{"compound": "Ge3Se4", "space_group": "C2/m", "method": "r2SCAN", "cell volume V [Å³]": 321.6, "number of formula units Z": 2}
{"compound": "Ag", "space_group": "Cmmm", "method": "r2SCAN+rVV10", "cell volume V (56 atoms) [Å³]": 1025}
{"compound": "BaSiN2", "space_group": "I-42d", "method": "r2SCAN", "cell volume V (Z = 4) [Å³]": 231.0}
{"compound": "A15 Nb3Au", "method": "PBE+D3", "cell volume V (Z = 2) [Å³]": 138.5}
{"compound": "Mg2BiSbO6", "space_group": "R-3", "method": "PBEsol", "cell volume V (hexagonal axes, 30 atoms) [Å³]": 380.1}
{"compound": "Ba2MgAgAu", "space_group": "P4/nmm", "method": "r2SCAN", "cell volume V (Z = 2) [Å³]": 348.2}
{"compound": "MoTi3Si4", "space_group": "Pmmm", "method": "r2SCAN", "cell volume V (8 atoms) [Å³]": 115.2}
{"compound": "β-SrBr2", "space_group": "Fm-3m", "method": "r2SCAN+rVV10", "cell volume V (Z = 4) [Å³]": 397.4}
{"compound": "ZrHf5C6", "space_group": "C2/m", "method": "PBEsol", "cell volume V (24 atoms) [Å³]": 296.6}
{"compound": "BaInAlSi", "space_group": "Pmc21", "method": "r2SCAN", "cell volume V [Å³]": 1752, "number of formula units Z": 16, "volume per atom [Å³]": 27.37}
{"compound": "Ba2TiSnS6", "space_group": "P4mm", "method": "LDA", "remark": "doubtful: it relaxed to a cell whose proportions differ from the given one's by over 8%", "cell volume V [Å³]": 233.2, "number of formula units Z": 1}
{"compound": "La3SnN", "space_group": "P6_3/mmc", "method": "r2SCAN", "cell volume V (10 atoms) [Å³]": 270.5}
{"compound": "KNaO", "space_group": "Cmcm", "method": "r2SCAN+rVV10", "cell volume V (12 atoms) [Å³]": 217.4}
{"compound": "CsRbSiH6", "space_group": "F-43m", "method": "OFR2", "cell volume V [Å³]": 556.8, "number of formula units Z": 4}
{"compound": "W4Ru6NiPt", "space_group": "P1", "method": "PBEsol", "cell volume V [Å³]": 169.4, "number of atoms in the cell": 12}
{"compound": "V6Ni3Pt", "space_group": "Amm2", "method": "PBEsol", "cell volume V [Å³]": 245.4, "number of atoms in the cell": 20, "volume per atom [Å³]": 12.27}
{"compound": "CrZrN2", "space_group": "P4/mmm", "method": "SevenNet-l3i5 (machine-learned potential)", "cell volume V [Å³]": 43.77, "number of atoms in the cell": 4}
{"compound": "MgSn3O7", "space_group": "Cc", "method": "HSEsol", "cell volume V [Å³]": 498.1, "number of atoms in the cell": 44}
{"compound": "Zr3Ti2Se10", "space_group": "C2/m", "method": "rev-vdW-DF2", "cell volume V [Å³]": 711.8, "number of formula units Z": 2}
{"compound": "CsSrTeF", "space_group": "P4/nmm", "method": "vdW-DF3-opt2", "cell volume V [Å³]": 246.1, "number of formula units Z": 2}
{"compound": "MgZn4CdHg4Se4Te6", "space_group": "P1", "method": "PBEsol", "cell volume V (20 atoms) [Å³]": 584.8, "volume per atom [Å³]": 29.24}
{"compound": "Nb2MoO6", "space_group": "P6_3/mcm", "method": "r2SCAN", "cell volume V [Å³]": 206.8, "number of formula units Z": 2}
{"compound": "TlAg4Zn8Al3Te16", "space_group": "P-4m2", "method": "HSEsol", "cell volume V (32 atoms) [Å³]": 937.6}
{"compound": "GePbSi2C3Sn", "space_group": "Cm", "method": "r2SCAN+SOC", "cell volume V (16 atoms) [Å³]": 253.1, "volume per atom [Å³]": 15.82}
{"compound": "ZrNbW2Ge2", "space_group": "P4mm", "method": "PET-OMAD-S (machine-learned potential)", "cell volume V [Å³]": 100.7, "number of atoms in the cell": 6}
{"compound": "Mg2TiO4", "space_group": "I4/mmm", "method": "r2SCAN", "cell volume V [Å³]": 154.8, "number of atoms in the cell": 14}
{"compound": "rhombohedral RbGeI3", "method": "r2SCAN", "cell volume V (hexagonal axes) [Å³]": 650.3, "number of formula units Z": 3, "volume per atom [Å³]": 43.35}
{"compound": "CuInSbO4", "space_group": "Imma", "method": "SevenNet-0 (machine-learned potential)", "cell volume V (Z = 4) [Å³]": 388.2, "volume per atom [Å³]": 13.86}
{"compound": "Ca2Zn4AlGa3", "space_group": "C222", "method": "HSE06", "cell volume V [Å³]": 387.8, "number of atoms in the cell": 20, "volume per atom [Å³]": 19.39}
{"compound": "Pb4S3Se", "space_group": "C2/m", "method": "AM05", "cell volume V [Å³]": 423.9, "number of formula units Z": 2}
{"compound": "ordered GaP0.5Sb0.5", "space_group": "C2/m", "method": "PET-OMAD-S (machine-learned potential)", "remark": "doubtful", "cell volume V [Å³]": 158.1, "number of atoms in the cell": 8, "volume per atom [Å³]": 19.76}
{"compound": "Ni4PdCu", "space_group": "C2/m", "method": "r2SCAN", "cell volume V [Å³]": 137.8, "number of atoms in the cell": 12}